{"formula": "RbBaNiIrO6", "sg": "#166", "xc": "HSE06", "cell volume (hexagonal axes) [Å³]": 829.2, "number of formula units Z": 6}